DFT results

When Sc2MnNiGa4 (space group Amm2) is calculated with DFT (r2SCAN), the total spin moment is 0.00 μB per formula unit. We ran DFT (r2SCAN) on Nb₂CuKS₄ (space group P3m1, No. 156) and found that its magnetic moment is 0.00 μB/formula unit.